EAM (force field) run on CuAl (R-3m) finished: cell volume V (hexagonal axes, Z = 6) = 172.8 Å³
r2SCAN run on VCo4Al5 (P4/mmm) finished: volume of the conventional unit cell (Z = 1) = 120.5 Å³, volume per atom = 12.05 Å³